Simulation summary

compound  functional  remark  mean Born effective charge of boron [e]  mean Born effective charge of oxygen [e]  mean Born effective charge of silicon [e]  mean Born effective charge of zirconium [e]
glassy Si0.62Zr0.23B0.15O1.925  r2SCAN+rVV10  a learned potential made the glass; the cells have voids  2.35  -1.81  3.39  4.44